DFT results

At the r²SCAN+U level, monoclinic Ba₂YCoO₅ [P2₁/c] shows an energy separation to the next valence band of the same spin of 0.00 eV. According to r²SCAN+rVV10, orthorhombic LiTlUTe₃ [Cmcm] has an energy separation to the next valence band of the same spin of 0.00 eV. According to r²SCAN+U, trigonal Rb₃CeV₂O₈ [P3̄m1] has an energy separation to the next valence band of the same spin of 2.89 eV and a separation of the valence-band edges of the two spin channels of 2.90 eV. At the r²SCAN+rVV10 level, orthorhombic SrGdCuTe₂Se [Cmcm] shows an energy separation to the next valence band of the same spin of 0.00 eV.